Computed values

At the r2SCAN level, trigonal CaAu$_6$Bi$_2$ in P3m1, trigonal shows a bulk modulus of 101 GPa.
According to r2SCAN+rVV10, BaLa5P6 in C2/m has a bulk modulus of 69 GPa.
At the r2SCAN level, Pt12Ga3Sn in P4/mmm shows a bulk modulus of 235 GPa.
At the r2SCAN level, cubic ZrCoPtIn in F-43m, cubic shows a bulk modulus of 161 GPa.